crystal, symmetry, functional, result
Ru3CoAgAl4, "Fmm2, No. 42", PBEsol+DMFT, Sommerfeld constant 54.693 mJ/(mol K²)
BaPdAuIn, "R3m, No. 160", r2SCAN meta-GGA, E above hull 64 meV per atom; crystal binding energy relative to isolated atoms 3.67 eV/atom; electronic density of states at the Fermi level N(EF) 0.47 per eV per atom; bare linear specific-heat coefficient γb 4.44 mJ/(mol K²); density ρ 8.57 g cm⁻³; E_form (SOC) -0.680 eV/atom